crystal	symmetry	method	unit-cell volume [Å³]	number of atoms in the cell
SnSiGe2	P3m1	PET-OMat-S (machine-learned potential)	104.1	4